Formula, Space group, Functional, Result
La2AcAu3Sb4, I-42d, hybrid DFT (HSE06), calculated minimum direct energy gap 0.94 eV
Cs₂TlIrBr₆, No. 186, hybrid DFT (HSE06), calculated minimum direct energy gap 3.13 eV; calculated band gap with SOC 2.85 eV